DFT results

compound & symmetry & case & theory & remark & result \\
\hline
M-YTaO4 & C2/c & at 600 K & r2SCAN & - & median free path (heat carriers) 8.3 nm; median speed (heat carriers) 2.9 km/s; median lifetime (heat carriers) 2.6 ps \\
triclinic Ag2Mo2O7 & - & v_Ag, site 2i at 0.21 0.21 0.23, in equilibrium with the phases into which the crystal would decompose & r2SCAN with HSE06 band edges & further charges may be stable & formation energy with Fermi level in mid gap 0.40 eV \\
C5LiO2Ti6 & #160 & - & r2SCAN & - & shear modulus 97 GPa; Young's modulus 252 GPa \\
Cs2H6Ni & #225 & - & r2SCAN & - & energy of formation -0.27 eV per atom \\